1. cubic Cs₂TeCl₆ (110) on top of cubic PbSe (110): r2SCAN+rVV10 with HSE06 band edges VBO (Cs₂TeCl₆ − PbSe) -2.15 eV
2. R-3m KLaO2(10-14) on Fm-3m CaO(100): r2SCAN+rVV10 with HSE06 band edges VBO (KLaO₂ − CaO) -0.145 eV, CBO (KLaO₂ − CaO) -0.327 eV
3. cubic GaSb (100) on top of tetragonal InGaAs₂ (001) [zincblende (100)], coincidence cell 4: HSE06 (remark: not checked against measurements) VBO (GaSb − InGaAs₂) 0.55 eV, CBO (GaSb − InGaAs₂) 0.62 eV
4. tetragonal AlInP₂ (100) [zincblende (110)] on top of monoclinic AlGa₃N₄ (010) [wurtzite (11-20)]: r2SCAN+rVV10 with HSE06 band edges VBO (AlInP₂ − AlGa₃N₄) 1.36 eV, CBO (AlInP₂ − AlGa₃N₄) -0.183 eV
5. trigonal BaMg₂Sb₂ (0001) on top of orthorhombic Sc₂S₃ (001): r2SCAN+rVV10 with HSE06 band edges VBO (BaMg₂Sb₂ − Sc₂S₃) 1.67 eV, CBO (BaMg₂Sb₂ − Sc₂S₃) 0.91 eV
6. orthorhombic CsS (101) on top of cubic BaSnO₃ (110): r2SCAN+rVV10 with HSE06 band edges VBO (CsS − BaSnO₃) 1.39 eV, CBO (CsS − BaSnO₃) 1.51 eV
7. tetragonal SnO (001) on top of cubic Si (100), coincidence cell 2: r2SCAN+rVV10 with HSE06 band edges VBO (SnO − Si) 0.256 eV, CBO (SnO − Si) -0.618 eV
8. cubic BaSe (100) on top of cubic AlP (110): r2SCAN+rVV10 with HSE06 band edges VBO (BaSe − AlP) 0.12 eV, CBO (BaSe − AlP) 0.52 eV
9. rhombohedral BaTiO₃ (112̄0) on top of rhombohedral Ca₂PI (101̄4): r2SCAN+rVV10 with HSE06 band edges VBO (BaTiO₃ − Ca₂PI) -2.39 eV, CBO (BaTiO₃ − Ca₂PI) -1.05 eV
10. Pnma CaZrO3(010) on C2/c Y2MoO6(100): r2SCAN+rVV10 with HSE06 band edges VBO (CaZrO₃ − Y₂MoO₆) -0.625 eV, CBO (CaZrO₃ − Y₂MoO₆) 1.68 eV
11. P63/mmc TlInS2(10-10) on I4/mmm BaO2(001): r2SCAN+rVV10 with HSE06 band edges VBO (TlInS₂ − BaO₂) 0.858 eV, CBO (TlInS₂ − BaO₂) -2.22 eV
12. tetragonal AgGaSe₂ (101) on top of monoclinic AlWO₄ (201̄): r2SCAN+rVV10 with HSE06 band edges VBO (AgGaSe₂ − AlWO₄) 1.62 eV, CBO (AgGaSe₂ − AlWO₄) 0.676 eV
13. Fm-3m ZrO2(110) on P-4m2 InGaP2(100) [zincblende (110)]: r2SCAN+rVV10 with HSE06 band edges VBO (ZrO₂ − InGaP₂) -2.76 eV, CBO (ZrO₂ − InGaP₂) 0.46 eV
14. rhombohedral AlF₃ (011̄2) on top of trigonal Li₂ZrF₆ (101̄0): r2SCAN+rVV10 with HSE06 band edges VBO (AlF₃ − Li₂ZrF₆) -1.13 eV, CBO (AlF₃ − Li₂ZrF₆) 0.63 eV
15. cubic PbSe (110) on top of α-SrTa₂O₆ (001): r2SCAN+rVV10 with HSE06 band edges VBO (PbSe − SrTa₂O₆) 3.45 eV
16. cubic GaP (100) on top of monoclinic As₂Te₃ (001): r2SCAN+rVV10 with HSE06 band edges VBO (GaP − As₂Te₃) -0.44 eV, CBO (GaP − As₂Te₃) 1.11 eV
17. cubic AlAs (100) on top of PbFCl-type NdOCl (001): r2SCAN+rVV10 with HSE06 band edges (remark: 4f levels left out) VBO (AlAs − NdOCl) 3.20 eV, CBO (AlAs − NdOCl) -0.76 eV
18. F-43m AlP(110) on P-4m2 AlGaAs2(100) [zincblende (110)]: r2SCAN+rVV10 with HSE06 band edges (remark: not checked against measurements) VBO (AlP − AlGaAs₂) -1.01 eV, CBO (AlP − AlGaAs₂) -0.50 eV
19. P21/c HfO2(111) on P-4m2 AlInAs2(100) [zincblende (110)]: r2SCAN+rVV10 with HSE06 band edges VBO (HfO₂ − AlInAs₂) -3.61 eV, CBO (HfO₂ − AlInAs₂) 0.657 eV
20. orthorhombic BaSiN₂ (010) on top of zinc-blende AlSb (110): r2SCAN+rVV10 with HSE06 band edges VBO (BaSiN₂ − AlSb) 0.57 eV, CBO (BaSiN₂ − AlSb) 3.15 eV
21. Cmm2 V2MoO8(010) on P-3m1 SnS2(0001): r2SCAN+rVV10 with HSE06 band edges VBO (V₂MoO₈ − SnS₂) -0.692 eV, CBO (V₂MoO₈ − SnS₂) -1.03 eV
22. P63/mmc LiO(0001) on P63/mmc WS2(0001): r2SCAN+rVV10 with HSE06 band edges VBO (LiO − WS₂) 0.177 eV, CBO (LiO − WS₂) 3.04 eV
23. tetragonal CuGaSe₂ (110) on top of cubic AlAs (110): HSE06 VBO (CuGaSe₂ − AlAs) 0.15 eV
24. tetragonal SrWO₄ (101) on top of InSe (0001) (P6₃/mmc): r2SCAN+rVV10 with HSE06 band edges VBO (SrWO₄ − InSe) -1.18 eV, CBO (SrWO₄ − InSe) 3.65 eV
25. F-43m CdSe(110) on F-43m InAs(110), fit 2: r2SCAN+rVV10 (remark: this method missed its lab check) VBO (CdSe − InAs) -0.78 eV, CBO (CdSe − InAs) 0.11 eV
26. rhombohedral CaMgC₂O₆ (101̄1) on top of trigonal SiO₂ (101̄0): r2SCAN+rVV10 with HSE06 band edges VBO (CaMgC₂O₆ − SiO₂) 2.12 eV, CBO (CaMgC₂O₆ − SiO₂) 1.45 eV
27. hexagonal WSe₂ (0001) on top of cubic RbBr (100): r2SCAN+rVV10 with HSE06 band edges VBO (WSe₂ − RbBr) 1.39 eV, CBO (WSe₂ − RbBr) -2.56 eV